First-principles data

AgInGeSe4 (I-4) was studied in r2SCAN (remark: signs depend on the cell's orientation), where its second-harmonic coefficient (d14) equals -42.4 pm/V and its second-harmonic coefficient (d31) equals 21.2 pm/V.
half-Heusler ZrNiGe (F-43m) was studied in r2SCAN (remark: signs depend on the cell's orientation), where its second-harmonic coefficient (d14) equals -173 pm/V.